compound & space group & system & theory & result \\
\hline
PaTe2Br2 & C2/m & - & r2SCAN+rVV10 & Fermi-level density of states g(E$_F$) in the presence of SOC 0.48 per eV per atom \\
TlBi$_2$(10$\bar{1}$1) surface & P6/mmm & top layer Bi, then Tl & r2SCAN+rVV10 & tensile surface stress τ averaged over in-plane directions 0.5 N/m \\
KNa2YSi6O15 & Imma & - & r²SCAN & electron density-of-states effective mass 0.51 m0; effective conduction band density of states (300 K) 9.1e+18 cm⁻³; energy difference between the first and second conduction bands 1.77 eV; effective hole mass 3.4 m0; m$_{dh}$* 6.5 m0; effective DOS N$_v$ (T = 300 K) 4.2e+20 cm⁻³ \\
Zr$_2$Ti$_5$Co$_2$Rh & P4/mbm & - & r²SCAN & atomic volume 16.4 Å³/atom \\
Rb$_2$CaBrClI$_2$ & Immm & - & HSE & E$_f$ -2.02 eV/atom \\
Cs$_2$RbSr$_2$Br$_7$ & I4/mmm & - & r2SCAN+rVV10 shifted to the HSE06 gap & static refractive index n(0) 1.65; high-frequency dielectric constant ε$_∞$ 2.72; n at 589 nm 1.68; double refraction at long wavelengths 0.007; birefringence at 589 nm 0.008; Abbe number (ν$_d$) 35 \\
InMnAg$_2$Se$_4$ & #82 & - & r2SCAN + SOC & MCA constant -0.067 MJ/m³; magnetocrystalline anisotropy energy -0.087 meV per magnetic atom; total spin magnetisation (μ₀M_spin) 0.22 T \\
NiScF$_5$ & C2/c & - & r2SCAN+U shifted to the HSE06 gap & E$_{onset}$ (direct absorption, α = 1/μm) 6.72 eV; calculated optical absorption onset relative to E$_g$ 0.41 eV; E$_{onset}$ (direct absorption, α = 10/μm) 7.17 eV; direct contribution to the absorption coefficient at 589 nm 0.00 per μm; η$_{max}$ of an ideal 0.5 μm thick solar cell (direct transitions only) 0.0 % \\